First-principles data

Q: What does r²SCAN, for the best-conducting or the mean polarisation give for Na2Li3Hg3 (P63/mcm)?
A: The energy of the lowest plasmon for the best-conducting or the mean polarisation is 7.10 eV.

Q: What does r²SCAN, for the best-conducting or the mean polarisation give for NaBaCd4As4 (P2/m) (wavelength: 1550, thickness: 10)?
A: The energy of the lowest plasmon for the best-conducting or the mean polarisation is 10.58 eV.

Q: What does PBEsol, for the best-conducting or the mean polarisation give for tetragonal CaTl2Pb (P4/mmm, tetragonal) (wavelength: 633, thickness: 10)?
A: The energy of the lowest plasmon for the best-conducting or the mean polarisation is 10.58 eV.

Task: estimate the r²SCAN, for the best-conducting or the mean polarisation result for orthorhombic YRe2SiC (Cmcm, orthorhombic) (remark: above a zero of ε1 at 1.43 eV that is too damped to count).
Answer: energy of the lowest plasmon for the best-conducting or the mean polarisation 19.42 eV

Task: estimate the r²SCAN+rVV10, for the best-conducting or the mean polarisation result for tetragonal BaAu2Bi2 (P4/nmm, tetragonal).
Answer: energy of the lowest plasmon for the best-conducting or the mean polarisation 10.59 eV

Task: estimate the r²SCAN, for the best-conducting or the mean polarisation result for hexagonal RaAgAu (P-6m2, hexagonal) (wavelength: 633, thickness: 10) (remark: above a zero of ε1 at 1.29 eV that is too damped to count).
Answer: energy of the lowest plasmon for the best-conducting or the mean polarisation 7.26 eV

Q: What does PBEsol, for the best-conducting or the mean polarisation give for Sr2CaHg2 (I4/mmm) (wavelength: 633, thickness: 10) (remark: above a zero of ε1 at 3.92 eV that is too damped to count)?
A: The energy of the lowest plasmon for the best-conducting or the mean polarisation is 6.35 eV.

Task: estimate the r²SCAN, for the best-conducting or the mean polarisation result for hexagonal Ba3AcGaSi7 (P-6m2, hexagonal) (remark: above a zero of ε1 at 2.16 eV that is too damped to count).
Answer: energy of the lowest plasmon for the best-conducting or the mean polarisation 12.26 eV